Calculated properties

r2SCAN meta-GGA predicts that CrCo5Al4 in No. 123 has a G-modulus of 124 GPa, an E of 307 GPa, a Poisson's ratio ν of 0.24, a crystallographic density Dx of 6.64 g/cm3, a bulk modulus of 197 GPa and a universal anisotropic index of 0.69.
r²SCAN+rVV10 predicts that Ag2RuCl6 in No. 2 has a formation energy relative to the convex hull of 0.0 meV atom⁻¹, a cohesive energy Ec of 3.07 eV per atom and a crystallographic density Dx of 4.43 g/cm3.
r2SCAN meta-GGA predicts that SnGe2Pb2 in No. 44 has a formation energy from the elements of 0.18 eV per atom.
r2SCAN meta-GGA predicts that LiZrO(PO4) in C2/c has a conduction-band effective mass along b of 1.5 m0, an electron effective mass me* at 9° to [10−1] of 1.8 m0 and an electron effective mass me* at 9° to [101] of 4.5 m0.
r²SCAN+rVV10 with HSE06 band edges gives orthorhombic Ag3PS4(010) covered by cubic Ar(111) a barrier height for holes going from Ar to Ag3PS4 of -4.90 eV and a barrier height for electrons going from Ag3PS4 to Ar of 3.21 eV.
r²SCAN shifted to the HSE06 gap predicts that Pr3SiN3Se2 in R-3 has a RI at 589 nm (polarization ⊥ c) of 2.59 and a n (E ∥ c, λ = 589 nm) of 2.63.
r²SCAN+rVV10 gives C17H19N in No. 2 an avg. Bader vol. (C) of 10.2 Å³, an avg. Bader vol. (H) of 6.6 Å³ and an avg. Bader vol. (N) of 13.1 Å³.
r2SCAN meta-GGA gives Ta2RuPt in No. 12 a magnitude of e²qQ/h at the Ru site of 68.5 MHz and a highest nuclear quadrupole resonance frequency of ruthenium of 20.4 MHz.